When V3MoO6 (R3) (start: r²SCAN+U) is calculated with DFT (r²SCAN+U), the starting DFT+U (r2SCAN+U) gap for G0W0 is 0.72 eV.